Formula & Symmetry & Functional & Remark & Result \\
\hline
Ag$_3$Al$_3$Ti$_2$ & Pm & DFT (PBEsol) & doubtful: the cells may differ in a second way, such as a distortion that only some of them made, so their differences needn't come from the stated change & unit cell volume 129.0 Å³; number of atoms in the cell 8; volume per atom 16.13 Å³ \\
RhLaLiSb & F-43m & MS2 & - & unit cell volume 313.4 Å³; number of formula units Z 4 \\